Simulation summary

NaCuZn2Cl6 (C2/c) was studied in r2SCAN+rVV10, where its conventional cell volume equals 929.6 Å³ and its number of formula units Z equals 4.
MoTa5 (#2) was studied in PET-OMat-S (machine-learned potential), where its conventional cell volume equals 106.8 Å³ and its number of formula units Z equals 1.
CdCsLaSe3 (#63) was studied in r2SCAN, where its conventional cell volume (24 atoms) equals 831.4 Å³.
Within r2SCAN+SOC, F6HgNaRb (#149) is found to have a conventional cell volume of 174.0 Å³, a number of formula units Z of 1 and a volume per atom of 19.34 Å³.
Pt4Sn4Te3S (R3) was studied in r2SCAN+rVV10, where its conventional cell volume (hexagonal axes) equals 799.6 Å³ and its number of formula units Z equals 3.
GeSnTe2 (#123) was studied in r2SCAN, where its conventional cell volume equals 118.1 Å³ and its number of formula units Z equals 1.
Within PET-OMAD-S (machine-learned potential), LaGa2Ge2 (I4/mmm) is found to have a conventional cell volume of 207.6 Å³ and a number of atoms in the cell of 10.
Within PBEsol, YPd2Al (P63/mmc) is found to have a conventional cell volume of 146.1 Å³, a number of atoms in the cell of 8 and a volume per atom of 18.26 Å³.
Within PBEsol, NiIn6 (P4/mmm) is found to have a conventional cell volume of 159.9 Å³ and a number of atoms in the cell of 7.
B2C2Ca (#127) was studied in PBEsol, where its conventional cell volume equals 104.4 Å³ and its number of atoms in the cell equals 10.
SrCaAg2Cu2Si4 (C222) was studied in HSE06, where its conventional cell volume equals 368.4 Å³ and its number of atoms in the cell equals 20.
beta-W was studied in r2SCAN, where its conventional cell volume equals 129.1 Å³, its number of atoms in the cell equals 8 and its volume per atom equals 16.14 Å³.
Ga2GeO7Si (#8) was studied in PBEsol, where its conventional cell volume equals 242.6 Å³, its number of atoms in the cell equals 22 and its volume per atom equals 11.03 Å³.
rocksalt InTe was studied in PBE+D3(BJ), where its conventional cell volume (Z = 4) equals 236.4 Å³.
Al3Pd2Sr (#191) was studied in HSE06, where its conventional cell volume (Z = 1) equals 113.6 Å³ and its volume per atom equals 18.94 Å³.
Li3O8Rh3 (#166) was studied in r2SCAN, where its conventional cell volume (hexagonal axes) equals 446.5 Å³ and its number of atoms in the cell equals 42.
Within PBE0, MnSn2 (I4/mcm) is found to have a conventional cell volume of 267.1 Å³ and a number of atoms in the cell of 12.
Cl6Li2Te (#163) was studied in r2SCAN+D3(BJ), where its conventional cell volume equals 409.6 Å³, its number of formula units Z equals 2 and its volume per atom equals 22.75 Å³.
Al2SnTe (#122) was studied in PBEsol, where its conventional cell volume equals 480.3 Å³ and its number of formula units Z equals 4.
Within r2SCAN, Ba2FeO9Sn2Sr (#156) is found to have a conventional cell volume of 198.5 Å³, a number of formula units Z of 1 and a volume per atom of 13.23 Å³.
S6SeSn4Te (#6) was studied in HSE06+D3(BJ), where its conventional cell volume (12 atoms) equals 280.9 Å³ and its volume per atom equals 23.41 Å³.
Within PBE+U, CoLa2O10Ti3 (#119) is found to have a conventional cell volume (Z = 2) of 404.8 Å³.
Within r2SCAN+U, tavorite-type FFeLiO4S is found to have a conventional cell volume of 182.7 Å³ and a number of atoms in the cell of 16.
N3Nb2V (#187) was studied in PBEsol, where its conventional cell volume (6 atoms) equals 59.63 Å³.